Computed values

formula	functional	remark	result
SrZr$_x$Ti$_{1-x}$O$_3$ (x = 0.25)/KNbO$_3$ heterojunction, (001) orientation, at the in-plane lattice constant of SrTiO$_3$	a dielectric-dependent hybrid + spin-orbit coupling	-	hole barrier from the first layer into the second -0.0925 eV; calculated first layer's gap 3.74 eV; calculated second layer's gap 2.98 eV
KTaO$_3$/Sr$_x$Pb$_{1-x}$SnO$_3$ (x = 0.5) heterojunction, (001) orientation, at the in-plane lattice constant of KTaO$_3$	a dielectric-dependent hybrid + spin-orbit coupling	-	hole barrier from the first layer into the second -0.739 eV; calculated first layer's gap 3.775 eV; calculated second layer's gap 3.373 eV
Al$_x$Ga$_{1-x}$N (x = 0.5625)/In$_x$Al$_{1-x}$N (x = 0.1875) heterojunction, (0001) orientation, at the in-plane lattice constant of Mg$_{0.125}$Zn$_{0.875}$O	HSE06 + spin-orbit coupling	this method failed a lab check: barrier for holes	hole barrier from the first layer into the second -0.00205 eV
In0.125Al0.875As/Ge on Ge(110)	HSE06 + spin-orbit coupling	-	hole barrier from the first layer into the second -1.058 eV; calculated first layer's gap 1.811 eV; calculated second layer's gap 0.716 eV
Ge/Zn$_{0.8125}$Mg$_{0.1875}$S$_{0.875}$Te$_{0.125}$ heterojunction, (110) orientation, at the in-plane lattice constant of GaAs	HSE06 + spin-orbit coupling	-	hole barrier from the first layer into the second 1.684 eV; calculated first layer's gap 0.711 eV; calculated second layer's gap 2.463 eV
GaN/Al$_x$Ga$_{1-x}$N (x = 0.25) heterojunction, (0001) orientation, at the in-plane lattice constant of GaN	HSE06 + spin-orbit coupling	this method failed a lab check: barrier for holes	hole barrier from the first layer into the second 0.182 eV
PbHfO$_3$/BiInO$_3$ heterojunction, (001) orientation, at the in-plane lattice constant of BiInO$_3$	a dielectric-dependent hybrid + spin-orbit coupling	-	hole barrier from the first layer into the second 0.018 eV; calculated first layer's gap 3.618 eV; calculated second layer's gap 3.432 eV
AgTaO$_3$/Ba$_{0.5}$Sr$_{0.5}$Sn$_{0.5}$Ti$_{0.5}$O$_3$ heterojunction, (001) orientation, at the in-plane lattice constant of AgTaO$_3$	a dielectric-dependent hybrid + spin-orbit coupling	-	hole barrier from the first layer into the second 0.818 eV; calculated first layer's gap 3.324 eV; calculated second layer's gap 5.313 eV
GaAs$_{1-x}$P$_x$ (x = 0.25)/Si$_{1-x}$Ge$_x$ (x = 0.875) heterojunction, (110) orientation, at the in-plane lattice constant of Ge	HSE06 + spin-orbit coupling	-	hole barrier from the first layer into the second -0.575 eV; calculated first layer's gap 1.472 eV; calculated second layer's gap 0.767 eV
PbHfO$_3$/PbZr$_x$Sn$_{1-x}$O$_3$ (x = 0.75) heterojunction, (001) orientation, at the in-plane lattice constant of PbZr$_{0.75}$Sn$_{0.25}$O$_3$	a dielectric-dependent hybrid + spin-orbit coupling	-	hole barrier from the first layer into the second 0.057 eV; calculated first layer's gap 3.424 eV; calculated second layer's gap 3.600 eV
La$_x$Bi$_{1-x}$GaO$_3$ (x = 0.5)/K$_x$Ag$_{1-x}$SbO$_3$ (x = 0.5) heterojunction, (001) orientation, at the in-plane lattice constant of La$_{0.5}$Bi$_{0.5}$GaO$_3$	a dielectric-dependent hybrid + spin-orbit coupling	-	hole barrier from the first layer into the second 0.207 eV; calculated first layer's gap 4.082 eV; calculated second layer's gap 1.195 eV
In$_{0.125}$Al$_{0.5}$Ga$_{0.375}$N/Al$_x$Ga$_{1-x}$N (x = 0.9375) heterojunction, (0001) orientation, at the in-plane lattice constant of GaN	HSE06 + spin-orbit coupling	this method failed a lab check: barrier for holes	hole barrier from the first layer into the second 0.356 eV
Sr$_x$Pb$_{1-x}$ZrO$_3$ (x = 0.5)/PbZrO$_3$ heterojunction, (001) orientation, at the in-plane lattice constant of Sr$_{0.5}$Pb$_{0.5}$ZrO$_3$	a dielectric-dependent hybrid + spin-orbit coupling	-	hole barrier from the first layer into the second -0.0455 eV; calculated first layer's gap 4.46 eV; calculated second layer's gap 3.60 eV
SrHfO3/AgNbO3 on KNbO3(001)	a dielectric-dependent hybrid + spin-orbit coupling	-	hole barrier from the first layer into the second -1.181 eV; calculated first layer's gap 6.318 eV; calculated second layer's gap 2.237 eV
KTa$_x$Sb$_{1-x}$O$_3$ (x = 0.5)/Sr$_{0.5}$Pb$_{0.5}$Sn$_{0.5}$Ge$_{0.5}$O$_3$ heterojunction, (001) orientation, at the in-plane lattice constant of SrTiO$_3$	a dielectric-dependent hybrid + spin-orbit coupling	-	hole barrier from the first layer into the second -1.179 eV; calculated first layer's gap 5.484 eV; calculated second layer's gap 2.537 eV
SrZrO$_3$/Ba$_x$Pb$_{1-x}$TiO$_3$ (x = 0.5) heterojunction, (001) orientation, at the in-plane lattice constant of PrScO$_3$	a dielectric-dependent hybrid + spin-orbit coupling	-	hole barrier from the first layer into the second -1.242 eV; calculated first layer's gap 5.876 eV; calculated second layer's gap 2.631 eV
MgS$_{1-x}$Te$_x$ (x = 0.125)/Ge heterojunction, (110) orientation, at the in-plane lattice constant of Ge	HSE06 + spin-orbit coupling	-	hole barrier from the first layer into the second -2.272 eV; calculated first layer's gap 3.439 eV; calculated second layer's gap 0.716 eV
K0.5Ag0.5NbO3/KTa0.5Sb0.5O3 on SrTiO3(001)	a dielectric-dependent hybrid + spin-orbit coupling	-	hole barrier from the first layer into the second 1.10 eV; calculated first layer's gap 2.59 eV; calculated second layer's gap 5.48 eV
K$_x$Ag$_{1-x}$TaO$_3$ (x = 0.5)/KTa$_x$Nb$_{1-x}$O$_3$ (x = 0.5) heterojunction, (001) orientation, at the in-plane lattice constant of K$_{0.5}$Ag$_{0.5}$TaO$_3$	a dielectric-dependent hybrid + spin-orbit coupling	-	hole barrier from the first layer into the second 0.215 eV; calculated first layer's gap 3.584 eV; calculated second layer's gap 3.332 eV
β-AlGaO$_3$/β-Ga$_2$O$_3$ heterojunction, (010) orientation, at the in-plane lattice constant of β-Al$_{0.25}$Ga$_{1.75}$O$_3$	a dielectric-dependent hybrid + spin-orbit coupling	this method failed a lab check: barrier for holes	hole barrier from the first layer into the second -0.008 eV
Zn$_x$Mg$_{1-x}$Te (x = 0.8125)/AlSb heterojunction, (110) orientation, at the in-plane lattice constant of GaSb	HSE06 + spin-orbit coupling	-	hole barrier from the first layer into the second -0.584 eV; calculated first layer's gap 2.085 eV; calculated second layer's gap 1.433 eV
CaZrO$_3$/AgNbO$_3$ heterojunction, (001) orientation, at the in-plane lattice constant of KTaO$_3$	a dielectric-dependent hybrid + spin-orbit coupling	-	hole barrier from the first layer into the second -1.256 eV; calculated first layer's gap 6.178 eV; calculated second layer's gap 2.241 eV
Al$_x$Ga$_{1-x}$N (x = 0.625)/In$_x$Al$_{1-x}$N (x = 0.0625) heterojunction, (0001) orientation, at the in-plane lattice constant of In$_{0.0625}$Al$_{0.9375}$N	HSE06 + spin-orbit coupling	this method failed a lab check: barrier for holes	hole barrier from the first layer into the second 0.128 eV
LaGa$_x$Y$_{1-x}$O$_3$ (x = 0.25)/SrHfO$_3$ heterojunction, (001) orientation, at the in-plane lattice constant of BaHf$_{0.25}$Ti$_{0.75}$O$_3$	a dielectric-dependent hybrid + spin-orbit coupling	-	hole barrier from the first layer into the second 0.466 eV; calculated first layer's gap 6.407 eV; calculated second layer's gap 6.378 eV